- ordered Ba0.8Sr0.2O (space group I4/m, No. 87): HSE06 hybrid DFT volume per atom 20 Å^3/atom
- Pt2Cu (space group I4/mmm, No. 139): DFT (PBEsol) volume per atom 14 Å^3/atom